{"compound": "LiMn2AgSb2", "space_group": "P4222", "method": "r²SCAN", "volume of the conventional unit cell (12 atoms) [Å³]": 272.0, "volume per atom [Å³]": 22.67}
{"compound": "Hf3UN4", "space_group": "Pm-3m", "method": "MACE-MPA-0 (machine-learned potential)", "volume of the conventional unit cell [Å³]": 99.26, "number of formula units Z": 1}
{"compound": "sulvanite Cu3NbS4", "space_group": "P-43m", "method": "r²SCAN", "volume of the conventional unit cell (8 atoms) [Å³]": 165.0}
{"compound": "monoclinic SnSiS3", "space_group": "No. 12", "method": "rev-vdW-DF2", "volume of the conventional unit cell [Å³]": 478.6, "number of atoms in the cell": 20}
{"compound": "tetragonal ZnCu3W2", "space_group": "No. 123", "method": "LDA", "volume of the conventional unit cell (6 atoms) [Å³]": 76.06}
{"compound": "orthorhombic Hf2CeN4", "space_group": "No. 63", "method": "r²SCAN", "volume of the conventional unit cell [Å³]": 360.6, "number of formula units Z": 4, "volume per atom [Å³]": 12.88}
{"compound": "tetragonal AuNb", "space_group": "No. 123", "method": "vdW-DF-C09", "volume of the conventional unit cell (Z = 1) [Å³]": 34.16}
{"compound": "In5GaSn2", "space_group": "Pbam", "method": "r²SCAN", "volume of the conventional unit cell [Å³]": 409.4, "number of formula units Z": 2, "volume per atom [Å³]": 25.59}
{"compound": "rhombohedral HgTaS2", "space_group": "No. 166", "method": "PET-MAD-S 1.6 (machine-learned potential)", "volume of the conventional unit cell (hexagonal axes) [Å³]": 272.8, "number of formula units Z": 3}
{"compound": "Zr2N2Te", "space_group": "P63/mmc", "method": "r2SCAN+rVV10", "volume of the conventional unit cell [Å³]": 166.1, "number of formula units Z": 2}
{"compound": "tetragonal CuPt3Fe2", "space_group": "No. 123", "method": "SevenNet-0 (machine-learned potential)", "volume of the conventional unit cell (Z = 1) [Å³]": 82.40}
{"compound": "orthorhombic NiCoRuV", "space_group": "No. 47", "method": "AM05", "volume of the conventional unit cell (4 atoms) [Å³]": 45.82}
{"compound": "cubic Al2Lu6O", "space_group": "No. 225", "method": "HSE06", "volume of the conventional unit cell [Å³]": 816.4, "number of atoms in the cell": 36}
{"compound": "TiMoTc2", "space_group": "Fm-3m", "method": "r²SCAN", "volume of the conventional unit cell (16 atoms) [Å³]": 237.6}
{"compound": "hexagonal BiY3N2", "space_group": "No. 194", "method": "r²SCAN", "volume of the conventional unit cell [Å³]": 227.5, "number of formula units Z": 2}
{"compound": "Bi2CdO6", "space_group": "P-31m", "method": "r2SCAN+rVV10", "volume of the conventional unit cell [Å³]": 131.0, "number of formula units Z": 1, "volume per atom [Å³]": 14.56}
{"compound": "Ge2As2STe4", "space_group": "Cm", "method": "SevenNet-l3i5 (machine-learned potential)", "volume of the conventional unit cell [Å³]": 502.9, "number of atoms in the cell": 18}
{"compound": "monoclinic BiMg2BaAs", "space_group": "No. 12", "method": "PET-OMAD-S (machine-learned potential)", "volume of the conventional unit cell (20 atoms) [Å³]": 596.0, "volume per atom [Å³]": 29.80}
{"compound": "GaN", "space_group": "P-6m2", "method": "PBE+D3(BJ)", "volume of the conventional unit cell (Z = 1) [Å³]": 20.19}
{"compound": "monoclinic BiSr2AsO2Te3", "space_group": "No. 8", "method": "HSE06", "volume of the conventional unit cell [Å³]": 491.5, "number of formula units Z": 2}
{"compound": "monoclinic Cd2AgSbSe4", "space_group": "No. 8", "method": "HSE06", "volume of the conventional unit cell [Å³]": 461.5, "number of formula units Z": 2}
{"compound": "monoclinic Al4AsSbBi2", "space_group": "No. 10", "method": "r²SCAN", "volume of the conventional unit cell (8 atoms) [Å³]": 187.4}
{"compound": "Hg2Sc4N3", "space_group": "P-3m1", "method": "r²SCAN", "volume of the conventional unit cell (9 atoms) [Å³]": 133.5}
{"compound": "tetragonal Ga7N2P5", "space_group": "No. 119", "method": "r²SCAN", "volume of the conventional unit cell [Å³]": 487.1, "number of atoms in the cell": 28}
{"compound": "monoclinic Al2ZnSiN4", "space_group": "No. 7", "method": "HSE06", "volume of the conventional unit cell [Å³]": 165.4, "number of atoms in the cell": 16}
{"compound": "cubic FeTa3", "space_group": "No. 223", "method": "HSE06", "volume of the conventional unit cell (Z = 2) [Å³]": 127.8}
{"compound": "trigonal Al4RhRu3Sc2", "space_group": "No. 156", "method": "r²SCAN", "volume of the conventional unit cell (10 atoms) [Å³]": 166.5, "volume per atom [Å³]": 16.65}
{"compound": "monoclinic InRb2CsCl6", "space_group": "No. 14", "method": "r2SCAN+rVV10", "volume of the conventional unit cell (20 atoms) [Å³]": 661.4}
{"compound": "tetragonal AlCd7", "space_group": "No. 123", "method": "PBE", "volume of the conventional unit cell [Å³]": 172.0, "number of formula units Z": 1}
{"compound": "trigonal Cd2LiCs3F9", "space_group": "No. 164", "method": "r²SCAN", "volume of the conventional unit cell (Z = 1) [Å³]": 252.3}
{"compound": "GaIn2BP4", "space_group": "Pm", "method": "PBE", "volume of the conventional unit cell [Å³]": 167.8, "number of atoms in the cell": 8}
{"compound": "monoclinic AlIn4As3Sb2", "space_group": "No. 8", "method": "PBE", "volume of the conventional unit cell (20 atoms) [Å³]": 622.3}